Task: estimate the r2SCAN meta-GGA result for tetragonal Ba2SrIn (space group I-4).
Answer: distance to the convex hull 54 meV atom⁻¹, cohesive energy (E_coh) 2.36 eV per atom and density ρ 4.07 g/cm3

Task: estimate the r²SCAN+rVV10 result for tetragonal KInCl2 (space group P4/mmm).
Answer: distance to the convex hull 76 meV atom⁻¹, cohesive energy (E_coh) 3.15 eV per atom and density ρ 3.02 g/cm3

Task: estimate the r2SCAN meta-GGA result for Cs3KRe2O8 (space group C2/m).
Answer: distance to the convex hull 27 meV atom⁻¹, cohesive energy (E_coh) 4.84 eV per atom, density ρ 5.09 g/cm3 and spin-orbit-corrected formation energy per atom -1.927 eV per atom

As measured, MgMnF6 (R-3) has a density of 3.39 g/cm³ (LiSbF6 type, X-ray density).
Task: estimate the r²SCAN+U result for rhombohedral MgMnF6 (space group R-3).
Answer: distance to the convex hull 0.0 meV atom⁻¹ and density ρ 3.43 g/cm3